With DFT-HSE06, we obtain for In2Cr3O12 in #148 a calculated least direct gap of 3.91 eV.
Calculations on SbAsSe3 in #62 with DFT-HSE06 yield a calculated least direct gap of 1.03 eV and a calculated band gap with spin-orbit coupling of 0.92 eV.
Calculations on Cs2ThF6 in #71 with DFT-HSE06 yield a calculated least direct gap of 8.69 eV, a calculated band gap with spin-orbit coupling of 8.34 eV and a calculated least direct gap with spin-orbit coupling of 8.54 eV.
Calculations on TaMoO5 in #15 with GW (G0W0 from r2SCAN) yield a calculated least direct gap of 1.18 eV, a calculated band gap with spin-orbit coupling of 1.11 eV, a distance between the two spins' valence tops of 1.61 eV, a distance between the two spins' conduction bottoms of 0.32 eV, a quasiparticle weight at valence top of 0.73 and a quasiparticle weight at conduction bottom of 0.75.